Calculated properties

chalcopyrite cadmium tin diarsenide (space group I-42d) / DFT-r2SCAN / unit-cell volume (16 atoms) 453.9 Å³
AcSnGe (space group Imma) / DFT-r2SCAN / unit-cell volume (12 atoms) 355.9 Å³
Pb6CdZnSe8 (space group P2/m) / DFT-PBE / unit-cell volume 447.0 Å³ / number of formula units Z 1
CdGa4O7 (space group C2/c) / DFT-r2SCAN / unit-cell volume (Z = 4) 642.7 Å³
Ba2CrRuO6 (space group Fm-3m) / DFT-r2SCAN / unit-cell volume 502.0 Å³ / number of atoms in the cell 40
Ti2CoSi2 (space group P4/mbm) / DFT-PBEsol / unit-cell volume 134.3 Å³ / number of formula units Z 2
CsK2In3Cl6 (space group C2/m) / r2SCAN+rVV10 / unit-cell volume 777.8 Å³ / number of formula units Z 2 / volume per atom 32.41 Å³
Li2CaBr4 (space group Cmmm) / DFT-r2SCAN / unit-cell volume (14 atoms) 365.0 Å³ / volume per atom 26.07 Å³
In(OH)2F·H2O (space group P-1) / r2SCAN+rVV10 / unit-cell volume 171.5 Å³ / number of atoms in the cell 18
tetragonal silver indium disulfide / DFT-r2SCAN / unit-cell volume (16 atoms) 394.2 Å³
MgSmPd4In2 (space group R-3m) / DFT-PBEsol / unit-cell volume (hexagonal axes, Z = 3) 438.0 Å³
FeRu4Ga3 (space group I4/mmm) / DFT-r2SCAN / unit-cell volume 213.0 Å³ / number of formula units Z 2
YSc2AlN4 (space group R-3m) / DFT-HSE06 / unit-cell volume (hexagonal axes, Z = 3) 271.4 Å³
Ti2TaMoCo12 (space group Fmm2) / EAM (force field) / unit-cell volume 793.7 Å³ / number of formula units Z 4 / volume per atom 12.40 Å³
GeSi3 (space group R3m) / DFT-PBEsol / unit-cell volume (hexagonal axes, 12 atoms) 247.6 Å³ / volume per atom 20.63 Å³
TiAl (titanium monoaluminide) (space group P3m1) / DFT-r2SCAN / unit-cell volume 165.8 Å³ / number of atoms in the cell 10
SnGe2Te3 (space group Cm) / DFT-PBEsol / unit-cell volume (12 atoms) 334.4 Å³ / volume per atom 27.87 Å³
NbNiAs2 (space group Pnma) / DFT-r2SCAN / unit-cell volume 247.0 Å³ / number of formula units Z 4 / volume per atom 15.44 Å³
GaInY2As4 (space group P4/mmm) / DFT-r2SCAN / unit-cell volume 188.9 Å³ / number of atoms in the cell 8 / volume per atom 23.61 Å³
In11VW12O48 (space group Cmmm) / r2SCAN+U / unit-cell volume 1729 Å³ / number of formula units Z 2
LaNiGa3 (space group I4mm) / DFT-r2SCAN / unit-cell volume 187.4 Å³ / number of formula units Z 2 / volume per atom 18.74 Å³
KPH (space group P1) / PET-OMat-S (machine-learned potential) / unit-cell volume (6 atoms) 157.6 Å³
FrMgCoF6 (space group Imma) / r2SCAN+U / unit-cell volume 549.7 Å³ / number of atoms in the cell 36
BaAuZn2Si (space group I4mm) / DFT-r2SCAN / unit-cell volume 214.0 Å³ / number of formula units Z 2
Hf2NCl (space group P-6m2) / DFT-PBE / unit-cell volume 59.19 Å³ / number of atoms in the cell 4
wurtzite cadmium(II) selenide / DFT-PBEsol / unit-cell volume (4 atoms) 112.1 Å³
C15 ScNi2 / r2SCAN+D4 / unit-cell volume 318.2 Å³ / number of atoms in the cell 24
HgInPb (space group C2/m) / WC / unit-cell volume 323.4 Å³ / number of atoms in the cell 12
ZrGeO4 (zirconium orthogermanate) (space group Cmmm) / DFT-r2SCAN / unit-cell volume (12 atoms) 133.3 Å³
YPdSn3 (space group I4mm) / DFT-r2SCAN / unit-cell volume (Z = 2) 252.0 Å³ / volume per atom 25.20 Å³
EuMnOSe (space group Cmc2_1) / DFT-r2SCAN / unit-cell volume (Z = 4) 334.4 Å³
LiAgCl2 (space group Pmn2_1) / DFT-r2SCAN / unit-cell volume 185.8 Å³ / number of atoms in the cell 8